La4Ni2Pd5 (P2/m) by r2SCAN meta-GGA => volume-normalised absorption cross-section of a small spherical particle in water over 400–700 nm 15 μm²/μm³, volume-normalised absorption cross-section of a small spherical particle in water over 700–1350 nm 6.1 μm²/μm³
Au₄Cu₄Zn (I4/mmm) by r2SCAN meta-GGA => volume-normalised absorption cross-section of a small spherical particle in water over 400–700 nm 28 μm²/μm³, volume-normalised absorption cross-section of a small spherical particle in water over 700–1350 nm 1.3 μm²/μm³